Simulation summary

Within r²SCAN, BaZnGe (P-6m2) is found to have an energy above hull of 5 meV/atom, a cohesive energy of 3.05 eV/atom, a states at Fermi level of 0.24 per eV per atom, an unenhanced Sommerfeld coefficient of 1.71 mJ/(mol K²) and a density of 5.54 g/cm³. FeMnCr₂ (Pmmm) was studied in r²SCAN, where its energy above hull equals 152 meV/atom, its cohesive energy equals 3.56 eV/atom, its states at Fermi level equals 0.63 per eV per atom, its unenhanced Sommerfeld coefficient equals 5.96 mJ/(mol K²) and its density equals 7.21 g/cm³. ZrV2N (P4/nmm) was studied in PBEsol+DMFT, where its electronic heat capacity coefficient γ equals 10.804 mJ/(mol K²). Sn₂Ag₃Co₃ (P4̄m2) was studied in PBEsol+DMFT, where its electronic heat capacity coefficient γ equals 20.016 mJ/(mol K²). Within r²SCAN, Zn₂AuCa₄ (I4/mmm) is found to have an energy above hull of 101 meV/atom, a cohesive energy of 2.43 eV/atom, a states at Fermi level of 0.60 per eV per atom, an unenhanced Sommerfeld coefficient of 9.87 mJ/(mol K²), a density of 4.20 g/cm³ and a formation energy with spin-orbit coupling of -0.331 eV/atom. Within r²SCAN, Sr2PuRuO6 (P21/c) is found to have an energy above hull of 31 meV/atom, a cohesive energy of 5.71 eV/atom, a states at Fermi level of 0.13 per eV per atom, an unenhanced Sommerfeld coefficient of 3.2 mJ/(mol K²), a density of 7.39 g/cm³ and a formation energy with spin-orbit coupling of -2.713 eV/atom. Within r²SCAN, Al₄CrZr (Pmma) is found to have an energy above hull of 245 meV/atom, a cohesive energy of 4.11 eV/atom, a states at Fermi level of 0.39 per eV per atom, an unenhanced Sommerfeld coefficient of 5.52 mJ/(mol K²) and a density of 4.14 g/cm³. Sn₂SrNa (Cmcm) was studied in r²SCAN, where its energy above hull equals 17 meV/atom, its cohesive energy equals 2.87 eV/atom, its states at Fermi level equals 0.28 per eV per atom, its unenhanced Sommerfeld coefficient equals 2.68 mJ/(mol K²), its density equals 4.46 g/cm³ and its formation energy with spin-orbit coupling equals -0.523 eV/atom. Within r²SCAN, Ba3CaMg8 (R3m) is found to have an energy above hull of 19 meV/atom, a cohesive energy of 1.91 eV/atom, a states at Fermi level of 0.99 per eV per atom, an unenhanced Sommerfeld coefficient of 28.1 mJ/(mol K²) and a density of 2.74 g/cm³. Pd₆NiCo₂ (Fmmm) was studied in r²SCAN, where its energy above hull equals 0.0 meV/atom, its cohesive energy equals 4.33 eV/atom, its states at Fermi level equals 0.80 per eV per atom, its unenhanced Sommerfeld coefficient equals 17.10 mJ/(mol K²) and its density equals 10.93 g/cm³. Within r²SCAN, Yb₂Na₄GeP₄ (Cc) is found to have an energy above hull of 35 meV/atom, a cohesive energy of 3.12 eV/atom, a states at Fermi level of 0.40 per eV per atom, an unenhanced Sommerfeld coefficient of 10.3 mJ/(mol K²), a density of 4.22 g/cm³ and a formation energy with spin-orbit coupling of -0.776 eV/atom. amorphous C49N28Si23 at 2.348 g/cm³ was studied in r²SCAN+rVV10 (remark: a learned potential made the glass; the alloy has partly unmixed), where its vibrational entropy at 300 K equals 1.131 k_B per atom and its zero-point energy equals 129 meV/atom. PtYAs (P6₃/mmc) was studied in r²SCAN, where its energy above hull equals 0.0 meV/atom, its cohesive energy equals 5.60 eV/atom, its states at Fermi level equals 0.23 per eV per atom, its unenhanced Sommerfeld coefficient equals 1.65 mJ/(mol K²), its density equals 9.84 g/cm³ and its formation energy with spin-orbit coupling equals -1.361 eV/atom. Within r²SCAN, Ga₃ZnSc₆ (P2₁/m) is found to have an energy above hull of 86 meV/atom, a cohesive energy of 3.90 eV/atom, a states at Fermi level of 0.68 per eV per atom, an unenhanced Sommerfeld coefficient of 16.0 mJ/(mol K²) and a density of 4.58 g/cm³. CuNi2Fe3(PO4)6 (R3) was studied in r²SCAN+U, where its energy above hull equals 90 meV/atom, its states at Fermi level equals 0.38 per eV per atom, its unenhanced Sommerfeld coefficient equals 32.0 mJ/(mol K²) and its density equals 3.59 g/cm³. Rh₂Mg₃Sr (P6/mmm) was studied in r²SCAN, where its energy above hull equals 31 meV/atom, its cohesive energy equals 3.32 eV/atom, its states at Fermi level equals 0.40 per eV per atom, its unenhanced Sommerfeld coefficient equals 5.64 mJ/(mol K²) and its density equals 4.87 g/cm³. The (110) facet of Al₅Ni₂Co₂Ir (P4mm) (d_slab = 6.1 Å) was studied in PBEsol+DMFT, where its electronic heat capacity coefficient γ equals 23.86 mJ/(mol K²). Within r²SCAN, Ga₄CuSr (Cmcm) is found to have an energy above hull of 107 meV/atom, a cohesive energy of 3.14 eV/atom, a states at Fermi level of 0.27 per eV per atom, an unenhanced Sommerfeld coefficient of 3.84 mJ/(mol K²) and a density of 6.25 g/cm³. CoZrGe₂ (P4/nmm) was studied in r²SCAN, where its energy above hull equals 23 meV/atom, its cohesive energy equals 5.05 eV/atom, its states at Fermi level equals 0.43 per eV per atom, its unenhanced Sommerfeld coefficient equals 4.04 mJ/(mol K²) and its density equals 7.59 g/cm³. Within r²SCAN, CaGe₃ (I4/mmm) is found to have a vibrational entropy (50 K) of 19.6 J/(mol K), a vibrational entropy (100 K) of 59.6 J/(mol K), a vibrational entropy (200 K) of 118.4 J/(mol K), a vibrational entropy (298 K) of 156.0 J/(mol K), a vibrational entropy (600 K) of 224.4 J/(mol K) and a vibrational entropy (1000 K) of 275.2 J/(mol K). Within r²SCAN, InCoTi₂ (C2/m) is found to have an energy above hull of 84 meV/atom, a cohesive energy of 4.37 eV/atom, a states at Fermi level of 0.71 per eV per atom, an unenhanced Sommerfeld coefficient of 6.68 mJ/(mol K²) and a density of 6.69 g/cm³. Ga₂Cu₅Sr (Immm) was studied in r²SCAN, where its energy above hull equals 128 meV/atom, its cohesive energy equals 3.47 eV/atom, its states at Fermi level equals 0.39 per eV per atom, its unenhanced Sommerfeld coefficient equals 7.36 mJ/(mol K²) and its density equals 6.97 g/cm³. In₄AgPdSr₂ (Amm2) was studied in r²SCAN, where its energy above hull equals 18 meV/atom, its cohesive energy equals 3.08 eV/atom, its states at Fermi level equals 0.38 per eV per atom, its unenhanced Sommerfeld coefficient equals 7.20 mJ/(mol K²) and its density equals 6.92 g/cm³. Ca2Pd2Bi3 (C2/m) was studied in r²SCAN+rVV10, where its energy above hull equals 131 meV/atom, its cohesive energy equals 3.58 eV/atom, its states at Fermi level equals 0.44 per eV per atom, its unenhanced Sommerfeld coefficient equals 7.21 mJ/(mol K²), its density equals 8.59 g/cm³ and its formation energy with spin-orbit coupling equals -0.553 eV/atom.